When Al7 Ca1 Cu5 (space group #44) is calculated with DFT-r2SCAN, the elastic constant C11 is 200 GPa, the elastic constant C12 is 62.5 GPa, the elastic constant C13 is 52.5 GPa, the elastic constant C22 is 224 GPa, the elastic constant C23 is 44.9 GPa and the elastic constant C33 is 238 GPa.
We ran DFT-r2SCAN on Al1 B2 Li3 O6 (space group #2) and found that its elastic constant C11 is 202 GPa, its elastic constant C12 is 52.0 GPa, its elastic constant C13 is 61.3 GPa, its elastic constant C22 is 87.3 GPa, its elastic constant C23 is 63.4 GPa and its elastic constant C33 is 153 GPa.
When In5 Mg1 Te8 (space group #5) is calculated with r2SCAN+rVV10, the elastic constant C55 is 5.5 GPa, the elastic constant C66 is 10.0 GPa and the elastic constant C25 is 0.2 GPa.
We ran DFT-r2SCAN on Nb9 Te8 (space group #1) and found that its elastic constant C44 is 43.5 GPa, its elastic constant C55 is 33.8 GPa and its elastic constant C66 is 21.0 GPa.
When Al1 Gd3 O6 (space group #36) is calculated with r2SCAN and HSE06, the elastic constant C11 is 250 GPa, the elastic constant C12 is 82.7 GPa, the elastic constant C13 is 97.0 GPa, the elastic constant C22 is 238 GPa, the elastic constant C23 is 97.8 GPa and the elastic constant C33 is 292 GPa.
We ran DFT-r2SCAN on La4Ir2Zn (space group Cm) and found that its elastic constant C44 is 14.8 GPa, its elastic constant C55 is 8.4 GPa, its elastic constant C66 is 19.2 GPa, its elastic constant C15 is 1.6 GPa, its elastic constant C25 is 1.7 GPa and its elastic constant C35 is -8.6 GPa.
We ran DFT-r2SCAN on Mg1 Sn3 Sr3 (space group #12) and found that its elastic constant C11 is 58.2 GPa, its elastic constant C12 is 24.8 GPa, its elastic constant C13 is 19.0 GPa, its elastic constant C22 is 73.4 GPa, its elastic constant C23 is 16.3 GPa and its elastic constant C33 is 79.9 GPa.
When Ag1 Bi1 S3 Sr1 (space group #11) is calculated with r2SCAN+rVV10, the elastic constant C46 is -0.8 GPa.